Computed values

We ran derived from AMSET without the carriers' screening of phonons (r2SCAN's bands fitted to HSE06's, with spin-orbit coupling), and from the phonons' Boltzmann equation (r2SCAN) on chalcopyrite GaCuSe₂ (temperature: 300, bands: hse06, carriers: electrons, doping: 19) and found that its maximum figure of merit zT under electron doping at 300 K based on the computed lattice thermal conductivity is 0.0213.